compound  space group  system  functional  result
Sr2LaPtO6  P21/c  -  DFT-r2SCAN  S_vib(50 K) 24 J/(mol K); S_vib(100 K) 77 J/(mol K); S_vib(200 K) 176 J/(mol K); S_vib(298 K) 254 J/(mol K); S_vib(600 K) 412 J/(mol K); S_vib(1000 K) 535 J/(mol K)
Cr8GaGe3C4  No. 187  double counting: fixed, bands: pbesol, kelvin: 600  PBEsol+DMFT at 600 K with a fixed double counting  DMFT magnetic-ion character of the band-edge states (lesser of the two edge values, 0 if there is no gap or a broad band defines it) 0.00 %; electronic heat capacity coefficient by DMFT 64 mJ/(mol K²)
Fe2IrPd  No. 47  -  DFT-r2SCAN  convex hull distance ΔE_hull 24 meV atom⁻¹; cohesive energy of the solid 5.29 eV per atom; DOS at the Fermi level 0.56 per eV per atom; γ_band 5.24 mJ/(mol K²); calculated density 12.56 g cm⁻³; ΔE_f with SOC -0.149 eV per atom
VNi3Al2  No. 123  -  DFT-r2SCAN  convex hull distance ΔE_hull 31 meV atom⁻¹; cohesive energy of the solid 4.79 eV per atom; DOS at the Fermi level 0.51 per eV per atom; γ_band 7.14 mJ/(mol K²); calculated density 6.53 g cm⁻³